Computed values

When intermetallic Ca5PdAu2 (space group Pbam) is calculated with DFT (r2SCAN), the spectral extent of optical hyperbolicity is 0.00 eV and the mean interband ε″ (800–2500 nm) is 35.
When a random substitutional alloy of CdSe1−xSx (x = 0.629) (space group F-43m) is calculated with r2SCAN+rVV10, the ΔE_mix is 3.5 meV atom⁻¹, the interaction parameter Ω is 0.030 eV per shared site, the density is 5.13 g/cm³ and the excess volume over the linear Vegard interpolation between end members is -0.1 %.
We ran DFT (r2SCAN) on stannite copper manganese tin sulfide ((110) plane strained biaxially by +1%) (remark: without LO-TO splitting) and found that its maximum zone-center phonon frequency (no LO-TO splitting) is 337 1/cm.
When ordered Sr0.25Ca0.75O (space group Pm-3m) (absolute temperature 300 K) is calculated with DFT (r2SCAN), the median mean free path Λ of thermal energy carriers is 72 nm, the median velocity of the phonons responsible for heat conduction is 4.0 km s⁻¹ and the thermal-conductivity-weighted median phonon lifetime is 13 ps.